Ba4ZrO6 [R-3c] by r2SCAN shifted to the HSE06 gap → onset of direct absorption at 1 per μm 4.79 eV, calculated onset above band gap 0.21 eV, onset of direct absorption at 10 per μm 4.92 eV, direct absorption at 589 nm 0.00 per μm, efficiency of an ideal solar cell 0.5 μm thick by direct absorption 0.0 %